With r²SCAN, we obtain for Hf<sub>3</sub>Zr<sub>3</sub>AlSb<sub>2</sub> in No. 189 an ε<sub>2</sub>^inter(0.5 eV) of 30, an ε<sub>2</sub>^inter(0.75 eV) of 35, an ε<sub>2</sub>^inter(1 eV) of 33, an ε<sub>2</sub>^inter(1.25 eV) of 31, an ε<sub>2</sub>^inter(1.5 eV) of 29 and an ε<sub>2</sub>^inter(2 eV) of 22.

With HSE06, we obtain for In3Ir2Ag in P4/mmm (on the lattice of Cd3Ir2Ag) a DOS within ~0.2 eV of E<sub>F</sub> of 0.422 states/eV per atom.

With r²SCAN+rVV10, we obtain for PSe<sub>2</sub> in No. 12 (remark: has imaginary modes) a lowest phonon frequency ω<sub>min</sub> (imaginary shown as negative) of -164 1/cm and a largest phonon frequency in the Brillouin zone of 410 1/cm.

With HSE06, we obtain for a CsSb<sub>2</sub>F<sub>7</sub>(100) slab in No. 15 (terminated by a half layer of F, with SbF beneath, from the bulk band edges) a surface ionization potential of 7.98 eV.

Calculations on Na<sub>2</sub>Te<sub>4</sub>O<sub>9</sub> in No. 2 with diffusion Monte Carlo on cohesion (with LDA's fixed nodes, against r²SCAN) yield a ΔE<sub>coh</sub> (DMC − DFT) of -0.13 eV atom⁻¹.

With r²SCAN+rVV10, we obtain for Sn<sub>3</sub>S<sub>2</sub>Cl<sub>2</sub> in No. 12 an effective electron mass at 3° to the ab-plane normal of 0.18 m0, an electron effective mass along [010] of 0.27 m0 and a m<sub>e</sub>* (3° from [100]) of 0.58 m0.

With r²SCAN+rVV10 shifted to the HSE06 gap, we obtain for USc2Rb3Te6 in C2/m a calculated offset of the absorption onset above the band gap of 0.07 eV, an E<sub>onset</sub> (direct absorption, α = 10/μm) of 1.46 eV, an α at 589 nm (direct transitions only) of 4.2 per μm and an ideal solar cell efficiency η (thickness L = 0.5 μm, direct absorption) of 25.9 %.

Calculations on C<sub>22</sub>H<sub>30</sub>FeO<sub>4</sub> in No. 2 with r²SCAN+rVV10 yield a Pugh's ductility index (B/G) of 1.78, a longitudinal speed of sound of 3.73 km/s, a shear wave velocity of 2.11 km/s, an average sound velocity of 2.35 km/s, a θ<sub>Debye</sub> of 344 K and a minimum lattice thermal conductivity of 1.1 W/(m K).

With r²SCAN+rVV10, we obtain for BiAs<sub>2</sub>S<sub>4</sub> in No. 1 a heat of formation of -0.18 eV atom⁻¹.

Calculations on TiCoZn in P4mm with r²SCAN yield a volume magnetization μ<sub>0M</sub> of 0.13 T and a spin polarisation at the Fermi level of 43 %.

Calculations on 4H-SnS2 in P63mc (at 4 GPa) with HSE06+D3(BJ) yield a calculated min. direct gap of 2.240 eV. When SnS2 (CdI2 type (C6), P-3m1) at ambient pressure is measured, the smallest direct gap is 2.88 eV (direct transition, optical absorption).

Calculations on NiB<sub>4</sub> in No. 166 with PBEsol yield a V/N of 7.2 Å³ per atom.

With r²SCAN, we obtain for RbCuO2 in Cmcm (at 300 K) a median speed of heat-carrying phonons along the lowest-κ direction of 1.3 km/s and a median phonon lifetime (heat-carrying modes, minimum-κ direction) of 16 ps.

With LDA, we obtain for a BeCdSe<sub>2</sub>(110) slab in No. 122 (8.0 Å thin film) a surface ionization potential of 6.12 eV.

With r²SCAN, we obtain for amorphous 68.5Ta<sub>2</sub>O<sub>5</sub>-11.7Y<sub>2</sub>O<sub>3</sub>-19.8HfO<sub>2</sub> (mol%) (remark: a learned potential made the glass) a static dielectric constant ε<sub>0</sub> of 18.134.

With r²SCAN+rVV10, we obtain for Ga<sub>2</sub>TeSe<sub>2</sub> in No. 9 a bulk modulus B of 32 GPa.